Sr2CaBi2 [P-3m1, trigonal] by r²SCAN with spin–orbit coupling (remark: The undoped crystal's own electrons and holes change the coefficient by 10 μV/K or more up to 10¹⁸ per cm³ at 600 K and up to 10¹⁹ at 900 K, and the second set's often at heavier doping and lower temperature too. Those values hang on the gap, and on giving electrons and holes the same relaxation time. r2SCAN usually makes a gap too narrow. HSE06 gives these bands a gap of 0.32 eV) → Seebeck tensor component Saa at 300 K without doping -620 uV/K, Seebeck tensor component Saa at 600 K without doping -376 uV/K, Seebeck tensor component Saa at 900 K without doping -285 uV/K, intrinsic Scc(300 K) 168 uV/K, intrinsic Scc(600 K) 158 uV/K, intrinsic Scc(900 K) 127 uV/K
Bi2Te3 [Fmm2, orthorhombic] by HSE06 with spin–orbit coupling → intrinsic Scc(300 K) -255 uV/K, intrinsic Scc(600 K) -139 uV/K, intrinsic Scc(900 K) -95 uV/K
NaSnP [P63mc, hexagonal] by HSE06 with spin–orbit coupling → Seebeck tensor component Saa at 600 K without doping -852 uV/K, Seebeck tensor component Saa at 900 K without doping -588 uV/K, intrinsic Scc(600 K) 502 uV/K, intrinsic Scc(900 K) 343 uV/K
BaCaZnTe3 [Cmcm, orthorhombic] by r²SCAN with spin–orbit coupling → Seebeck tensor component Saa at 900 K without doping -494 uV/K, thermopower S (undoped, b direction, 900 K) -82 uV/K